{"compound": "Mo2SbP", "space_group": "No. 31", "method": "r2SCAN+SOC", "unit cell volume [Å³]": 136.3, "number of atoms in the cell": 8}
{"compound": "CoFe", "space_group": "No. 62", "method": "hybrid DFT (HSE06)", "unit cell volume (Z = 4) [Å³]": 97.22, "volume per atom [Å³]": 12.15}
{"compound": "LuAu2Si2", "space_group": "No. 139", "method": "DFT (r2SCAN)", "unit-cell volume (Z = 2) [Å³]": 179.7}
{"compound": "MnGe3Br8", "space_group": "No. 166", "method": "r2SCAN+U+rVV10", "unit cell volume (hexagonal axes, 36 atoms) [Å³]": 1034}
{"compound": "NiMnBr4", "space_group": "No. 18", "method": "r2SCAN+U+rVV10", "unit cell volume [Å³]": 293.2, "number of atoms in the cell": 12}
{"compound": "Na2AlFeO4", "space_group": "No. 10", "method": "MACE-MPA-0 (machine-learned potential)", "volume of the conventional unit cell (8 atoms) [Å³]": 83.81}
{"compound": "HfSi7C8", "space_group": "No. 156", "method": "PET-OMat-S (machine-learned potential)", "unit cell volume (16 atoms) [Å³]": 178.6}
{"compound": "BaAl2HfO6", "space_group": "No. 155", "method": "DFT-PBEsol", "unit cell volume (hexagonal axes, 30 atoms) [Å³]": 323.6}
{"compound": "CaPb15Se16", "space_group": "Im-3m", "method": "r2SCAN+rVV10", "unit-cell volume [Å³]": 1842, "number of atoms in the cell": 64}
{"compound": "In4Nb2VPO16", "space_group": "No. 44", "method": "hybrid DFT (HSE06)", "unit cell volume (Z = 2) [Å³]": 666.5}
{"compound": "PbHg2Se2Te", "space_group": "No. 71", "method": "DFT-PBEsol", "conventional cell volume [Å³]": 315.4, "number of atoms in the cell": 12, "volume per atom [Å³]": 26.28}
{"compound": "WRu2Al", "space_group": "No. 225", "method": "PET-OMAD-S (machine-learned potential)", "unit cell volume [Å³]": 223.3, "number of formula units Z": 4}
{"compound": "WTiSi2", "space_group": "Imm2", "method": "MACE-MPA-0 (machine-learned potential)", "cell volume (8 atoms) [Å³]": 116.1, "volume per atom [Å³]": 14.51}
{"compound": "TaNbRu4Ni2", "space_group": "No. 139", "method": "mBEEF", "unit cell volume [Å³]": 214.8, "number of atoms in the cell": 16}
{"compound": "Nb2SeTe3", "space_group": "No. 156", "method": "PBE+D3(BJ)", "unit cell volume [Å³]": 146.5, "number of atoms in the cell": 6}
{"compound": "KReO3", "space_group": "No. 221", "method": "DFT (r2SCAN)", "conventional cell volume (5 atoms) [Å³]": 58.85}
{"compound": "Hg2GeBi4", "space_group": "No. 11", "method": "r2SCAN+rVV10", "volume of the conventional unit cell (56 atoms) [Å³]": 1760, "volume per atom [Å³]": 31.43}
{"compound": "LiMnPO5", "space_group": "No. 2", "method": "DFT-PBEsol", "cell volume [Å³]": 158.4, "number of formula units Z": 2, "volume per atom [Å³]": 9.902}
{"compound": "ZnTlAlSe3Te", "space_group": "No. 1", "method": "B3LYP", "cell volume V [Å³]": 208.5, "number of formula units Z": 1}
{"compound": "BaCaPd4In2", "space_group": "No. 187", "method": "DFT (r2SCAN)", "unit-cell volume [Å³]": 186.6, "number of atoms in the cell": 8}
{"compound": "PbCdSTe", "space_group": "No. 160", "method": "HISS", "cell volume V (hexagonal axes, Z = 3) [Å³]": 392.7}
{"compound": "rock-salt SrO", "method": "r2SCAN+rVV10", "cell volume (8 atoms) [Å³]": 135.9, "volume per atom [Å³]": 16.99}
{"compound": "RaSr(O2)2", "space_group": "No. 12", "method": "r2SCAN+rVV10", "cell volume V [Å³]": 200.0, "number of atoms in the cell": 12}
{"compound": "AuSn2Bi3", "space_group": "Cc", "method": "DFT (r2SCAN)", "cell volume V (Z = 4) [Å³]": 894.6}
{"compound": "K4Zn2GeSi", "space_group": "No. 38", "method": "DFT (r2SCAN)", "unit-cell volume [Å³]": 491.8, "number of formula units Z": 2}
{"compound": "HfTiSi4", "space_group": "P2/c", "method": "PET-OMat-S (machine-learned potential)", "cell volume [Å³]": 182.8, "number of formula units Z": 2}
{"compound": "Mn3B4", "space_group": "No. 71", "method": "optB86b-vdW", "volume of the unit cell [Å³]": 110.5, "number of atoms in the cell": 14}
{"compound": "BaAg2ZrS4", "space_group": "No. 23", "method": "r2SCAN+rVV10", "cell volume V (Z = 2) [Å³]": 395.7, "volume per atom [Å³]": 24.73}
{"compound": "Gd5CoTl3", "space_group": "No. 193", "method": "PBE+U", "cell volume V (Z = 2) [Å³]": 501.1, "volume per atom [Å³]": 27.84}
{"compound": "Sr2PdPtAs2", "space_group": "No. 7", "method": "mBEEF", "conventional cell volume [Å³]": 278.7, "number of formula units Z": 2}
{"compound": "BaSb2O4", "space_group": "No. 4", "method": "DFT (r2SCAN)", "conventional cell volume (Z = 2) [Å³]": 316.4}
{"compound": "SrNbPSe2", "space_group": "No. 123", "method": "SevenNet-l3i5 (machine-learned potential)", "unit cell volume (Z = 1) [Å³]": 129.2, "volume per atom [Å³]": 25.84}